DFT results

With r²SCAN, we obtain for ScZr4Pd5 [P4/mmm] a states at the Fermi level per eV per atom of its element (Sc 3d) of 0.69, a states at the Fermi level per eV per atom of its element (Zr 4d) of 1.29 and a states at the Fermi level per eV per atom of its element (Pd 4d) of 0.29.